Simulation summary

Compound & Symmetry & System & Method & Remark & Result \\
\hline
Ba2MgBiSb & Cmc21 & - & r2SCAN+rVV10 & - & bulk modulus B 31 GPa \\
Rb$_{2}$Na$_{2}$SeS & P4mm, tetragonal & - & r2SCAN+rVV10 & - & ΔE$_{hull}$ 4 meV atom⁻¹; cohesive energy per atom 2.92 eV atom⁻¹; ρ 3.15 g cm⁻³ \\
CsAs$_{2}$Te$_{4}$ & P1, triclinic & - & r2SCAN+rVV10 & - & calculated smallest direct band-gap energy E$_{g}$,dir 1.06 eV; calculated band-gap energy (incl. SOC) 0.72 eV \\
monoclinic ZrO2 & P21/c & C on O's site next to Sc on Zr's site & DFT-r2SCAN & C_O–Sc_Zr(+3) has rearranged away from the named sites; the host may rearrange around C_O(+4) & binding energy ((C$_{O}$-Sc$_{Zr}$) (q = +3) formed from C$_{O}$ (q = +4) + Sc$_{Zr}$ (q = -1), energy cost of separating the pair) 1.52 eV \\
magnesium dinitrate (Mg(NO$_{3}$)$_{2}$) & Pa-3, cubic & electron carriers & r2SCAN + spin-orbit coupling & The electrons are so heavy that they may hop rather than move in bands, which the calculation assumes & Seebeck coefficient (1e+18 cm⁻³ doping, 600 K) -883 uV/K; Seebeck coefficient (1e+19 cm⁻³ doping, 600 K) -684 uV/K; Seebeck coefficient (1e+20 cm⁻³ doping, 600 K) -486 uV/K; Seebeck coefficient (1e+21 cm⁻³ doping, 600 K) -286 uV/K \\
wolframite-type scandium orthotantalate & P2/c, monoclinic & +2% uniaxial strain along [100] & r2SCAN+D3(BJ) & - & E$_{strained}$ − E$_{unstrained}$ 2.450 meV atom⁻¹; tension-positive uniaxial stress 3.490 GPa \\
Mg3Al2Si3O12 & Ia-3d & Li on Mg's site & r2SCAN with HSE06 band edges & further charges may be stable & emission FWHM at 300 K for electron capture in charge state 0 0.91 eV \\
Fe-Co-Rh-Ga compound FeCoRhGa & F-43m, cubic & - & DFT-r2SCAN & - & n(Ga 4s) per atom summed over filled states 1.2; occupied Ga 4s band centre relative to E$_{F}$ -7.79 eV; n(Ga 4p) per atom summed over filled states 2.6; occupied Ga 4p band centre relative to E$_{F}$ -4.11 eV \\
Pt3V2S8 & Pbam & (010) surface, ending in S over Pt and S & DFT-r2SCAN & - & calculated surface band gap 0.31 eV \\
scandium indium oxide Sc$_{3}$InO & Cmcm, orthorhombic & - & DFT-r2SCAN & - & imaginary part of the interband dielectric function at 0.5 eV 27; imaginary part of the interband dielectric function at 0.75 eV 24; imaginary part of the interband dielectric function at 1 eV 23; imaginary part of the interband dielectric function at 1.25 eV 21; imaginary part of the interband dielectric function at 1.5 eV 22; imaginary part of the interband dielectric function at 2 eV 20 \\
Nb$_{4}$ZnC$_{2}$Sb & P-6m2, hexagonal & - & DFT-r2SCAN & - & ΔH$_{f}$ -0.42 eV atom⁻¹ \\
Pd-Zn compound PdZn$_{8}$ & I4/mmm, tetragonal & - & DFT-r2SCAN & - & atomic volume 13.9 Å3/atom \\
germanium oxide (GeO$_{2}$) & P4$_{2}$/mnm, tetragonal & O-vacancy-assisted migration of O-site S, rutile, charge state +2 & DFT-HSE06 & - & ΔE$_{m}$ for migration in the (0 0 1) plane 2.16 eV \\
LaIrSbO$_{6}$ & P312, trigonal & point defect F$_{i}$ (q = 0), 27-atom cell, from the pure elements & r2SCAN-L & doubtful: it includes the strain energy of another functional's geometry & formation enthalpy -1.54 eV \\
Pd-Zn compound PdZn$_{4}$ & Cmmm, orthorhombic & - & DFT-r2SCAN & - & n(Pd 4d) per atom summed over filled states 9.6; occupied Pd 4d band centre relative to E$_{F}$ -3.34 eV; n(Zn 3d) per atom summed over filled states 10; occupied Zn 3d band centre relative to E$_{F}$ -7.83 eV \\
InAlP2 & P-4m2 & P vacancy & DFT-HSE06 & - & (+3/+1) transition level above the valence band 0.14 eV; (+3/+1) transition level below the conduction band 2.13 eV; (+1/0) donor level above the valence band 1.54 eV; (+1/0) donor level below the conduction band 0.73 eV; (0/-1) acceptor level above the valence band 1.81 eV; (0/-1) acceptor level below the conduction band 0.46 eV \\
platinum iridium sulfide Pt$_{3}$IrS$_{8}$ & R-3m, rhombohedral & - & r2SCAN+rVV10 & - & elastic shear modulus 23.3 GPa; tensile modulus 61.4 GPa; transverse contraction ratio 0.32; ρ 7.44 g cm⁻³; K 43.9 GPa; elastic anisotropy (universal index) 7.0 \\
barium silver phosphide Ba$_{2}$AgP & R-3m, rhombohedral & at 300 K & r2SCAN+rVV10 & - & phonon frequency at which cumulative κ$_{lat}$ reaches 50% of the total 35 cm^-1; phonon frequency at which cumulative κ$_{lat}$ reaches 90% of the total 82 cm^-1 \\
strontium carbonate (SrCO$_{3}$) & P2$_{1}$/m, monoclinic & (010) surface, 7.6 Å film & TPSS & doubtful: it includes the strain energy of another functional's geometry & E$_{surf}$ 0.62 J/m2 \\
lead hafnium fluoride PbHfF$_{6}$ & Cmme, orthorhombic & - & r2SCAN shifted to the HSE06 gap & - & RI (long-wavelength limit) 1.68; high-frequency dielectric constant 2.82; index of refraction at 589 nm 1.70; birefringence in the long-wavelength limit 0.011; birefringence Δn at 589 nm 0.011; Abbe coefficient 55 \\
nickel sulfide Ni$_{9}$S$_{8}$ & Fm-3m, cubic & - & DFT-r2SCAN & - & closest Ni–S contact distance 2.13 Å \\
thallous borohydride (TlBH$_{4}$) & Imm2, orthorhombic & - & DFT-r2SCAN & - & ΔH$_{f}$ -0.07 eV atom⁻¹ \\
TlAg2GaS4 & I-4 & - & r2SCAN shifted to the HSE06 gap & - & calculated energy difference ΔE (absorption onset minus band gap) 0.08 eV; direct absorption edge (α = 10 μm⁻¹) 2.16 eV; direct optical absorption coefficient α at λ = 589 nm 9.4 per μm; η$_{max}$ of an ideal 0.5 μm thick solar cell (direct transitions only) 31.0 % \\
mercury carbide Hg$_{2}$C & Fm-3m, cubic & - & DFT-HSE06 & - & ΔH$_{f}$ 1.66 eV atom⁻¹ \\